First-principles data

Q: What does DFT-r2SCAN give for Al3Ge2La3Rh (No. 189)?
A: The ΔHf is -0.85 eV per atom.

Q: What does DFT-r2SCAN give for AgAuScZn (No. 216)?
A: The ΔHf is -0.45 eV per atom.

Q: What does DFT-r2SCAN give for CdLaScZn (No. 216)?
A: The ΔHf is -0.28 eV per atom.

Q: What does DFT-r2SCAN give for W4Si8N16F (P63/mmc)?
A: The ΔHf is -1.12 eV per atom.

Task: estimate the vdW-DF-cx result for S3Se3TiZr2 (No. 156) (remark: doubtful: it includes the strain energy of another functional's geometry).
Answer: ΔHf -1.43 eV per atom

Q: What does r2SCAN+U give for AsCoO4 (No. 109)?
A: The ΔHf is -1.30 eV per atom.

Q: What does DFT-PBEsol give for Ta4ReS10 (Cm) (remark: doubtful: it includes the strain energy of another functional's geometry)?
A: The ΔHf is -1.13 eV per atom.

Q: What does N12 give for AlMgNbRu (No. 216)?
A: The ΔHf is -0.30 eV per atom.

Task: estimate the DFT-HSE06 result for NaO5PZr (No. 15).
Answer: ΔHf -2.90 eV per atom

Task: estimate the DFT-r2SCAN result for Re2TaTi (No. 123).
Answer: ΔHf -0.50 eV per atom

Task: estimate the r2SCAN+rVV10 result for Ce3Cs4NdS8 (No. 166).
Answer: ΔHf -2.13 eV per atom

Q: What does MACE-MPA-0 (machine-learned potential) give for Ta5Pt3 (Cmmm)?
A: The ΔHf is -0.48 eV per atom.